Computed values

Task: estimate the DFT-PBEsol result for Ag4SnBi in F-43m (remark: without LO-TO splitting).
Answer: top zone-centre optical mode 223 cm^-1

Q: What does DFT-PBEsol give for Hf6 Pd7 Zr8 in #139?
A: The E_f is -0.47 eV atom⁻¹.

Task: estimate the r2SCAN+rVV10 result for Bi1 Cl6 Pd1 in #12.
Answer: E above hull 106 meV per atom, cohesive energy Ec 2.70 eV atom⁻¹, crystallographic density Dx 3.75 g/cm3 and ΔEf with SOC -0.787 eV atom⁻¹

Q: What does vdW-DF2 give for Cr5Ge3 in I4/mcm?
A: The E_f is 0.24 eV atom⁻¹.

Task: estimate the PBEsol+DMFT result for Zr2FePd in P4/mmm.
Answer: maximum long-time d-shell magnetic moment in the paramagnetic phase 0.812 μ_B, instantaneous d-shell moment (maximum over sites) 1.889 μ_B and quasi-particle mass in units of the bare band mass 1.775

Q: What does DFT-r2SCAN give for Co3 Ni1 in #12?
A: The elastic tensor component C44 is 118 GPa, the elastic tensor component C55 is 92.4 GPa, the elastic tensor component C66 is 52.9 GPa, the elastic tensor component C15 is 31.8 GPa, the elastic tensor component C25 is 42.1 GPa and the elastic tensor component C35 is -66.9 GPa.

Q: What does DFT-r2SCAN give for Al1 Cu4 S4 in #121?
A: The CIE L* is 48, the a* (CIELAB colour) is -3, the colour coordinate b* is -10 and the CIELAB chroma C* is 10.

Q: What does DFT-r2SCAN give for dipotassium monoxide in #189?
A: The net magnetic moment μ is 0.00 μB/atom.

Task: estimate the DFT-r2SCAN result for MoNi9Ga2 in P4/mmm.
Answer: ρλ along the worst axis 47.2 ×10⁻¹⁶ Ω m²

Task: estimate the DFT-r2SCAN result for Zn2SiF8 in C2/m.
Answer: shear elastic modulus 31.0 GPa, E-modulus 83.0 GPa, transverse contraction ratio 0.34, crystallographic density Dx 4.35 g/cm3, bulk modulus under hydrostatic loading 84.1 GPa and universal elastic anisotropy (AU) 2.6

Q: What does PBEsol with the coupling to phonons give for Ge1 N1 Ti2 in #194?
A: The electronic specific heat coefficient γ is 6.12 mJ/(mol K²).

Q: What does r2SCAN with HSE06 band edges give for As_P in La1 P6 Si2 in #36 (site 8b at 0.21 0.12 0.04, in the growth that favours it most) (remark: further charges may be stable)?
A: The midgap formation energy is -0.04 eV.

Task: estimate the DFT-r2SCAN result for Ga3 Rh1 Ru2 in #65.
Answer: principal component of the electric field gradient at the ruthenium site -2.15 ×10²¹ V/m², ruthenium electric field gradient (EFG) asymmetry parameter 0.10, magnitude of CQ(Ru) 23.9 MHz, highest nuclear quadrupole resonance frequency of ruthenium 7.15 MHz, principal component of the electric field gradient at the rhodium site 4.23 ×10²¹ V/m² and rhodium electric field gradient (EFG) asymmetry parameter 0.24

Q: What does r2SCAN with spin–orbit coupling give for hole transport in As1 O1 Se2 Y1 in #129 (remark: The undoped crystal's own electrons and holes change the coefficient by 10 μV/K or more up to 10¹⁸ per cm³ at 300 K, up to 10¹⁹ at 600 K and up to 10²⁰ at 900 K, and the second set's often at heavier doping and lower temperature too. Those values, of which some even have their sign reversed, hang on the gap, and on giving electrons and holes the same relaxation time. r2SCAN usually makes a gap too narrow)?
A: The thermopower S with 1e+19 carriers/cm³ at 600 K is 55 uV/K, the thermopower S with 1e+20 carriers/cm³ at 600 K is 82 uV/K and the thermopower S with 1e+21 carriers/cm³ at 600 K is 110 uV/K.

Task: estimate the DFT-r2SCAN result for F1 Ho3 O12 Se4 in #186.
Answer: principal component of the electric field gradient at the fluorine site -3.46 ×10²¹ V/m² and fluorine electric field gradient (EFG) asymmetry parameter 0.00

Q: What does Boltzmann equation in r2SCAN+rVV10 give for ordered InAs0.25P0.75 in #215?
A: The relative coherence contribution to the lattice thermal conductivity at 300 K (BTE, r2SCAN) is 0.45 %, the r2SCAN Boltzmann-transport lattice thermal conductivity anisotropy (highest/lowest direction) at 300 K is 1.00, the κ_lat along the lowest-conductivity axis (T = 300 K, BTE, r²SCAN) is 41.22 W/m-K, the r2SCAN BTE mode-averaged phonon linewidth normalized by frequency at 300 K is 0.63 % and the isotropic average of the lattice thermal conductivity tensor at 300 K (Boltzmann transport, r2SCAN meta-GGA) is 41.22 W/m-K.